* c-In2O3, (F_i–Ge_In) defect complex: HSE06 (remark: Ge_In–F_i can rearrange into a lower defect) spin magnetic moment in the +1 charge state 1 Bohr magnetons, spin magnetic moment in the 0 charge state 0 Bohr magnetons
* tongbaite (Cr3C2): PET-OMat (a learned potential that was trained on PBE), at its own relaxed structure and not DFT's enthalpy of formation -0.12 eV per atom [lab value: formation enthalpy -87.8 kJ/mol (orthorhombic, 298 K)]
* orthorhombic strontium manganese sulfide SrMn2S4 (space group Fdd2, no. 43): r²SCAN distance to the convex hull 40 meV/atom, atomization energy per atom 4.19 eV per atom, density ρ 3.51 g/cm3
* Cs2NaSc3F12 (space group R-3m): r²SCAN distance to the convex hull 22 meV/atom, atomization energy per atom 5.27 eV per atom, density ρ 3.34 g/cm3
* tetragonal terbium cobalt silicide TbCoSi3 (space group I4mm, no. 107): r²SCAN Im ε_inter at ħω = 3 eV 17, Im ε_inter at ħω = 5 eV 12
* rhombohedral potassium sodium protactinium oxide KNaPa2O6 (space group R3, no. 146): r²SCAN CBM effective mass 11.00 mₑ
* rhombohedral cerium zinc nitride CeZnN2 (space group R-3m, no. 166): r²SCAN in-plane (ab) hole effective mass 1.3 mₑ, hole effective mass along c 1.3 mₑ
* trigonal CoIr2 intermetallic (space group P-3m1, no. 164), Ir-193 Moessbauer spectrometry: r²SCAN Ir Mössbauer shift δ (w.r.t. Ir metal) 0.42 mm/s
* Pt3Ge2Si2 (space group P-1), Ga substituting for Ge, 1 in 10: PET-MAD-S 1.6 (machine-learned potential) substitutional energy -0.35 eV
* rhombohedral thallium gadolinium telluride TlGdTe2 (space group R-3m, no. 166), (10-17) surface plane, a half-occupied layer of Tl termination above Te, from the bulk band edges: HSE06 E_vac − E_CBM 2.95 eV
* Cu2MoO4 (space group Fddd): r²SCAN bulk modulus B 56.3 GPa
* monoclinic barium platinum arsenide Ba6Pt2As (space group C2/m, no. 12): r2SCAN+rVV10 μ0M 0.011 T, Fermi-level spin polarization 7 %
* orthorhombic LaYO3(110)/hexagonal InN(10-10) interface: r2SCAN+rVV10 work of separation 1.31 J m-2, minimum interfacial distance 2.07 Å, interface dipole barrier -2.01 eV
* trigonal magnesium zinc sulfide MgZnS2 (space group P3m1, no. 156): DD-r2SCANH computed E_gap 4.45 eV
* rhombohedral hafnium gallium nitride Hf2GaN (space group R3m, no. 160), (11-20) surface plane, slab thickness = 4.8 Å: HSE06 (remark: doubtful: it includes the strain energy of another functional's geometry) surface energy 2.00 J m-2
* monoclinic potassium rhodium fluoride KRhF4 (space group P21/c, no. 14): r²SCAN energy separation between the two highest valence bands 0.00 eV
* cubic potassium iodide KI (space group Fm-3m, no. 225), electron transport: r2SCAN + spin-orbit coupling max. power factor/τ (T = 300 K) 2.4 ×10¹⁰ W/(m K² s), max. power factor/τ (T = 600 K) 6.5 ×10¹⁰ W/(m K² s), max. power factor/τ (T = 900 K) 13 ×10¹⁰ W/(m K² s)
* Rb3SeF (space group Pm-3m): HSE06 computed E_gap 3.03 eV
* cubic Pd3Sn(100)/orthorhombic LaRh(010) interface: r2SCAN+rVV10 work of separation 3.15 J m-2, minimum interfacial distance 2.93 Å, contact potential difference Φ(Pd3Sn) − Φ(LaRh) 2.11 eV
* cubic NiPSe (space group P213, no. 198): r²SCAN EFG tensor eigenvalue Vzz for Se 13.7 ×10²¹ V/m², EFG asymmetry parameter η at the Se site 0.00
* cubic ZrCoBi(110)/trigonal Te(10-10) interface: r2SCAN+rVV10 work of separation 1.54 J m-2, minimum interfacial distance 2.53 Å, interface dipole barrier -0.51 eV
* AuIn2 on AlGaN2(0001): r²SCAN interfacial energy σ 1.61 J m-2
* triclinic CrPS4 (space group P-1, no. 2), T = 300 K: r2SCAN+rVV10 lattice thermal conductivity κL in the a direction 19 W m⁻¹ K⁻¹, phonon thermal conductivity along b 1.4 W m⁻¹ K⁻¹, lattice thermal conductivity along [001] 1.9 W m⁻¹ K⁻¹
* trigonal manganese tantalum oxide Mn11Ta4O21 (space group P-3c1, no. 165): r2SCAN+U CBM effective mass 1.20 mₑ